Computed values

Crystal  Symmetry  Theory  Energy of formation [eV/atom]
Hf4RhCu  Cmmm, no. 65  r2SCAN+rVV10  -0.41
FeCoNi6  Fm-3m, no. 225  DFT (r2SCAN)  -0.06
WRh3  Pm-3m, no. 221  vdW-DF-cx  -0.23
KMnF2Cl2  P4/mmm, no. 123  DFT (PBEsol)  -1.98